Crystal & Space group & Case & Functional & Remark & Result \\
\hline
stannite Cu2HgSiTe4 & I-42m & Mg on Cu's site & r2SCAN+rVV10 with HSE06 band edges & - & transition level above valence band (+1/0) 0.84 eV; transition level below conduction band (+1/0) 0.01 eV \\
Th4TiGe4MoN14 & Cm & element: N & r2SCAN, initial state alone & - & mean initial-state estimate of the N 1s binding energy 394.58 eV; range of the initial-state estimates of N 1s over the sites 1.23 eV \\
barium telluride (Ba$_2$Te$_3$) & P$\bar{1}$ & - & r2SCAN+rVV10 & - & volume 42 Å³/atom \\
bismuth ruthenium selenide (BiRuSe) & P2$_1$/c & point defect N$_{\mathrm{Se}}$ & r2SCAN with HSE06 band edges & - & zero phonon line (hole capture at charge -1) 0.65 eV; relaxation energy (hole capture at charge -1) 0.09 eV; emission peak if radiative (hole capture at charge -1) 0.56 eV; emission width at 300 K (hole capture at charge -1) 0.16 eV \\
rubidium palladium carbide (Rb$_2$PdC$_2$) & P$\bar{3}$m1 & - & r²SCAN & - & field gradient Vzz (Rb) 6.46 ×10²¹ V/m²; field gradient's asymmetry (Rb) 0.00; quadrupole coupling size (Rb) 20.8 MHz; highest NQR line (Rb) 10.4 MHz; field gradient Vzz (C) -5.07 ×10²¹ V/m²; field gradient's asymmetry (C) 0.00 \\
LuNiGe & Pnma & - & r²SCAN & - & colour CIELAB (L*) 74; colour CIELAB (a*) 2; colour CIELAB (b*) 6; colour CIELAB (C*) 7 \\
strontium platinum boride (Sr$_2$Pt$_5$B$_4$) & C2/m & - & r²SCAN & - & mean Bader charge (Sr) 1.46 e; mean Bader charge (Pt) -0.56 e; mean Bader charge (B) -0.03 e \\
sodium strontium iron nitride (NaSr$_2$Fe$_2$N$_3$) & C2/c & ε_[100] = -1.5%, uniaxial & r²SCAN & - & longest distance from Fe to its first shell of neighbours 1.932 Å; mean transverse strain 0.482 % \\
LaBr$_2$I & P2$_1$/m & - & GGA-PBEsol & - & bulk modulus 29 GPa \\
ordered SrMnSn$_{0.25}$Ge$_{0.75}$ & I4mm & - & PET-OMat-S (machine-learned potential) & not the ground state & shear modulus (Hill average) 23.59 GPa; Young's modulus (Hill average) 52.19 GPa; highest zone-centre vibration of the computed cell 214.9 cm⁻¹; Poisson's ratio (Hill average) 0.106; longitudinal speed of sound in a polycrystal 3.274 km/s; transverse speed of sound in a polycrystal 2.173 km/s \\
K$_3$Pu(PO$_4$)$_2$ & P2$_1$/m & - & r2SCAN+U & - & magnetisation 0.29 T \\
Ga3AlN4 & Cm & Al vacancy & r2SCAN with HSE06 band edges & - & unpaired electrons (charge +3) 0.00; unpaired electrons (charge +1) 0.00; unpaired electrons (charge 0) 3; unpaired electrons (charge -1) 2; unpaired electrons (charge -2) 1; unpaired electrons (charge -3) 0.00 \\
ordered HgSe$_{0.5}$S$_{0.25}$Te$_{0.25}$ & Pm & - & HSE & - & volume 30 Å³/atom \\
Sr7CaAs4 & R3m & on the lattice of Sr7CaP4 & GGA-PBEsol & - & lowest optical phonon at the zone centre (negative if imaginary) 46.60 cm⁻¹ \\
niobium pentaiodide (NbI$_5$) & P$\bar{1}$ & - & r2SCAN+rVV10 & - & electron density of states mass 4.0 m_e; effective density of conduction states at 300 K 2e+20 per cm³; distance to the next conduction band 0.01 eV; hole mass 1.3 m_e; hole density of states mass 2.0 m_e; effective density of valence states at 300 K 6.9e+19 per cm³ \\
ZrAuGa & F-43m & -0.75% uniaxial strain along [001] & SevenNet-l3i5 (machine-learned potential) & - & volume 21 Å³/atom \\